B3LYP gives trigonal InCaO<sub>6</sub>I (P312, trigonal) a cell volume (9 atoms) of 126.4 Å³ and a volume per atom of 14.04 Å³.